DFT results

r2SCAN gives Nb4Co3Ir5 in P2/m (remark: doubtful) a unit cell volume of 178.1 Å³ and a number of atoms in the cell of 12. HSEsol gives hafnium(IV) bromide in No. 13 a unit cell volume (Z = 2) of 351.2 Å³.